Simulation summary

Crystal; Space group; Method; Remark; Result
Fe2Mo3O12; Pbcn; r2SCAN+U+rVV10; -; M_tot 0.00 μB per formula unit
Na2HgSe2; I4/mmm, No. 139; r2SCAN+rVV10; -; magnetic moment 0.00 μB per formula unit
ScV3O6; P1, No. 1; r2SCAN+U; -; net moment per formula unit 0.00 μB
LiMnCrO4; P3121; r2SCAN+U; -; M_tot 0.00 μB per formula unit
AgCoInF6; P-31c, No. 163; r2SCAN+U; -; magnetic moment 3.00 μB/formula unit
ZrCuGe2; P4/nmm, No. 129; DFT-r2SCAN; -; net moment per formula unit 0.00 μB
WCo3; Pm-3m; DFT (LDA); -; magnetic moment 0.00 μB per formula unit
PbHfO4; I4_1/a, No. 88; r2SCAN+rVV10; -; net magnetic moment 0.00 μB/formula unit
CaB2C2; I4/mcm, No. 140; DFT-r2SCAN; -; total spin moment 0.00 μB/formula unit
LaPd2Al3; P6/mmm, No. 191; r2SCAN+rVV10; -; net magnetic moment 0.00 μB/formula unit
TlVMo3S8; R-3m, No. 166; r2SCAN+rVV10; -; total magnetic moment 0.00 μB per formula unit
BeGaVO4; Cmcm, No. 63; r2SCAN+U; -; M_tot 0.00 μB per formula unit
Cr3O2F4; P2_1/c, No. 14; r2SCAN+U; -; total spin moment 0.00 μB/formula unit
Pd3Co3Si2; Pmmm, No. 47; BLYP; another spin order may be lower; net magnetic moment per f.u. 3.28 μ_B
VFe2; I4/mmm; DFT (LDA); doubtful; M_tot 3.24 μB per formula unit
SnV6O12; R-3, No. 148; DFT-r2SCAN; the magnetic order is undecided; total magnetic moment 10.00 μB per formula unit